| crystal | space group | functional | result |
|---|---|---|---|
| SbSeCl | P6_3mc, no. 186 | GW (G0W0 from PBE) | calculated smallest direct gap 1.586 eV |
| BaCu2GaGe | P4/nmm, no. 129 | DFT-r2SCAN | resistivity times mean free path along worst axis 26.2 ×10⁻¹⁶ Ω m² |
| Co2PoO3Cl2 | P2_1/m, no. 11 | DFT-HSE06 | calculated least direct gap 4.07 eV; calculated band gap with spin-orbit coupling 3.55 eV |
| In2AsP | I-42d | HSE06 + spin-orbit coupling | undoped carriers of each sign (600 K) 1.5e+15 per cm³; undoped carriers of each sign (900 K) 5.3e+16 per cm³ |